First-principles data

r²SCAN with HSE06 band edges run on dysprosia [#164], sulfur atom occupying an oxygen lattice site (S(O)), at (0, 0, 0) on Wyckoff site 1a, growth optimized to form this defect (remark: further charges may be stable) finished: formation energy with Fermi level in mid gap = 1.37 eV
r²SCAN run on intermetallic Nb₃Mn₈Rh [#156] finished: mean Bader charge (Nb) = 0.72 e, mean Bader charge (Mn) = -0.15 e, mean Bader charge (Rh) = -0.99 e